First-principles data

(SOF3)(AsF6) (Pnma) by r2SCAN+rVV10 => hull distance 24 meV/atom, atomisation energy per atom 3.43 eV atom⁻¹, D_calc 3.09 g/cm^3
AlSbO4 (I41md, tetragonal) by r²SCAN => hull distance 0.0 meV/atom, atomisation energy per atom 5.23 eV atom⁻¹, D_calc 5.76 g/cm^3, ΔH_f (incl. SOC) -2.307 eV atom⁻¹
RbNiAsCl6 (P312, trigonal) by r2SCAN+U+rVV10 => hull distance 75 meV/atom, D_calc 2.82 g/cm^3
Na2CuMnBr6 (P1) by r2SCAN+U+rVV10 => hull distance 50 meV/atom, D_calc 3.88 g/cm^3
K3PrAc2Se6 (C2/m, monoclinic) by r2SCAN+rVV10 (remark: 4f levels left out) => hull distance 5 meV/atom, D_calc 4.98 g/cm^3, ΔH_f (incl. SOC) -2.056 eV atom⁻¹
BaNbF6 (C2/m, monoclinic) by r²SCAN => hull distance 39 meV/atom, atomisation energy per atom 5.38 eV atom⁻¹, D_calc 4.70 g/cm^3
Cu2BeSnSe4 (I-4, tetragonal) by r²SCAN => hull distance 18 meV/atom, atomisation energy per atom 3.60 eV atom⁻¹, D_calc 5.50 g/cm^3, ΔH_f (incl. SOC) -0.481 eV atom⁻¹
MgVAsO6 (P-31c, trigonal) by r²SCAN => hull distance 82 meV/atom, atomisation energy per atom 5.06 eV atom⁻¹, D_calc 4.49 g/cm^3